Computed values

Nb₄O₅ (Cmmm); r2SCAN; first-step mass gain due to Al uptake 4.0 %